Task: estimate the GW (G₀W₀@r2SCAN) result for ordered Ga0.5Al0.5Sb (I-42d, tetragonal).
Answer: calculated E_g 1.6 eV

Task: estimate the hybrid DFT (HSE06) result for Cr on Cd's site in Cd2Si2AsP3 (C2).
Answer: (+1/0) CTL above the VBM 0.07 eV, (+1/0) CTL below the CBM 1.84 eV, (0/-1) CTL above the VBM 1.52 eV and (0/-1) CTL below the CBM 0.39 eV

Q: What does DFT (r2SCAN) give for BaLaCu2Ge2 (P-3m1, trigonal)?
A: The V_zz at the Ge nucleus is -4.74 ×10²¹ V/m², the quadrupole asymmetry parameter for germanium is 0.00, the modulus of the germanium nuclear quadrupole coupling e²Qq/h is 22.5 MHz and the highest Ge NQR frequency is 3.74 MHz.

Q: What does DFT (r2SCAN) give for KCa2ReN4 (Pmn21, orthorhombic)?
A: The electron occupation of the 3p subshell per potassium atom is 6.0, the DOS-weighted average of E − E_VBM over occupied K 3p states is -12.97 eV, the electron occupation of the 5d subshell per rhenium atom is 4.2, the DOS-weighted average of E − E_VBM over occupied Re 5d states is -3.75 eV, the electron occupation of the 2p subshell per nitrogen atom is 4.4 and the DOS-weighted average of E − E_VBM over occupied N 2p states is -1.73 eV.

Task: estimate the DFT (r2SCAN) result for Sc2PuS4 (Cmcm, orthorhombic).
Answer: mean atomic volume 21 Å³/atom

Q: What does the Bethe-Salpeter equation (on r2SCAN's bands) give for Cu5Sc3In2O10 (C2221) (gap: HSE06)?
A: The E_b^BSE (lowest singlet exciton) is 0.274 eV and the energy difference ΔE between the first non-dark singlet state and the lowest singlet state is 274 meV.

Q: What does DFT (r2SCAN) give for migration of the chlorine interstitial in tetragonal ZrO2 (q=-1) (remark: The r2SCAN search in the smaller supercell gave a path whose top lies 0.7 eV above this path's highest saddle in that same cell; With this defect the whole of the smaller supercell can distort from the tetragonal structure, and fall in r2SCAN by 1.8 eV)?
A: The energy barrier for migration within the (0 0 1) plane is 0.95 eV and the upper bound for the barrier height of long-range 3-D migration is 1.58 eV.

Q: What does r2SCAN+rVV10 give for PdNpBr6 (C2/m, monoclinic)?
A: The net magnetization is 0.0 Bohr magnetons per atom.

Task: estimate the hybrid DFT (HSE06) result for ordered Cd0.4Zn0.6O (R3m, rhombohedral).
Answer: calculated minimum direct band gap 1.200 eV
In experiments on Cd0.4Zn0.6O (alloy, wurtzite, P63mc), the optical gap is 2.95 eV (direct, electrodeposited polycrystalline film, optical transmission).

Q: What does r2SCAN+rVV10 shifted to the HSE06 gap give for TlAgSn2Cl6 (P1, triclinic)?
A: The static refractive index n(0) is 2.08, the electronic dielectric constant is 4.35, the index of refraction n for 589 nm light is 2.17, the long-wavelength birefringence is 0.088, the birefringence at 589 nm is 0.107 and the Abbe number V_d is 16.

Task: estimate the hybrid DFT (HSE06) result for InSnBi (Pnma) (+1.5% biaxial strain in the (010) plane).
Answer: calculated E_g 0.0 eV

Task: estimate the DFT (r2SCAN) result for FeZn2Al (I4/mmm).
Answer: electron occupation of the 3d subshell per iron atom 7.0, E_F-referenced center of mass of the occupied Fe 3d partial DOS -2.24 eV, electron occupation of the 3d subshell per zinc atom 9.9, E_F-referenced center of mass of the occupied Zn 3d partial DOS -7.75 eV, electron occupation of the 3p subshell per aluminum atom 3.0 and E_F-referenced center of mass of the occupied Al 3p partial DOS -4.26 eV